DFT results

| formula | space group | case | functional | result |
|---|---|---|---|---|
| CrMn4Al3 | P4/mmm | - | r2SCAN | average Bader charge of Cr 0.25 e; average Bader charge of Mn -0.44 e; average Bader charge of Al 0.50 e |
| Ba4Bi3SbO12 | C2/m | holes in the valence band | HSE06 + SOC | Seebeck coefficient α for a doping density of 1e+18/cm³ at 300 K 600 μV/K; Seebeck coefficient α for a doping density of 1e+19/cm³ at 300 K 402 μV/K; Seebeck coefficient α for a doping density of 1e+20/cm³ at 300 K 212 μV/K; Seebeck coefficient α for a doping density of 1e+21/cm³ at 300 K 64 μV/K |